r2SCAN+rVV10 run on Rb4NaTl3I8 (space group R-3m) finished: NN Na–I separation = 3.35 Å, NN Tl–I separation = 3.49 Å, NN Rb–I separation = 3.59 Å
r2SCAN run on AgCu₃O₄ (space group P4₂/m) finished: NN Cu–O separation = 1.85 Å, NN Ag–O separation = 2.36 Å
r2SCAN run on Sr₃Sn₄Bi (space group I4/mcm) finished: closest Sn–Sn contact distance = 2.98 Å, NN Sr–Bi separation = 3.22 Å
r2SCAN run on Y₄Ru₂CuZn (space group R-3m) finished: NN Y–Cu separation = 2.95 Å, NN Y–Ru separation = 2.97 Å, NN Y–Zn separation = 3.00 Å
r2SCAN run on ScCo₂BC (space group Cmcm) finished: NN Co–C separation = 1.73 Å, NN Co–B separation = 2.13 Å, NN Sc–C separation = 2.34 Å
r2SCAN+rVV10 run on LaSc₄Te₆ (space group Cmcm) finished: NN Sc–Te separation = 2.91 Å, NN La–Te separation = 3.19 Å
r2SCAN run on Ca5Pt2Sn (space group I4/mcm) finished: closest Pt–Pt contact distance = 2.75 Å, NN Ca–Pt separation = 2.97 Å, NN Ca–Sn separation = 3.35 Å
r2SCAN run on CaY2Ni (space group P4/mmm) finished: NN Y–Ni separation = 2.91 Å, closest Ca–Ca contact distance = 3.45 Å
r2SCAN run on MgAg2Au6 (space group C2/m) finished: closest Au–Au contact distance = 2.70 Å, NN Mg–Ag separation = 2.78 Å
r2SCAN+rVV10 run on SOCl₂ (thionyl chloride) (space group P2₁/c) finished: NN S–O separation = 1.45 Å, NN S–Cl separation = 2.09 Å
r2SCAN run on Ti₂CrRh₉ (space group P4/mmm) finished: NN Cr–Rh separation = 2.67 Å, closest Rh–Rh contact distance = 2.67 Å, NN Ti–Rh separation = 2.69 Å
r2SCAN run on Cu6PaO8Cl (space group Fm-3m) finished: NN Cu–O separation = 1.94 Å, NN Pa–O separation = 2.29 Å, NN Cu–Cl separation = 3.29 Å